Computed values

formula & symmetry & theory & result \\
\hline
Ba2TiNbO6 & P4/mmm & DFT (PBE) & unit cell volume 136.3 Å³; number of formula units Z 1; volume per atom 13.63 Å³ \\
V$_{2}$Ti$_{2}$NiN$_{3}$ & P2$_{1}$/m & DFT (r2SCAN) & unit cell volume (Z = 10) 798.4 Å³; volume per atom 9.980 Å³ \\